DFT results

With r2SCAN meta-GGA, we obtain for a substitutional S impurity paired with N in an interstitial position in diamond cubic elemental silicon in Fd-3m an Eb (S_Si (q = +1) + N_i (q = 0) -> (S_Si–N_i) (q = +1), positive means attraction) of 1.69 eV and an Eb (S_Si (q = +1) + N_i (q = -1) -> (S_Si–N_i) (q = 0), positive means attraction) of 1.52 eV.
With PBE0, we obtain for an O vacancy defect paired with H in an interstitial position in wurtzite beryllium monoxide in P63mc (remark: the atom fills the vacancy) an Eb (Vac_O (q = 0) + H_i (q = +1) -> (Vac_O–H_i) (q = +1), positive means attraction) of 3.86 eV.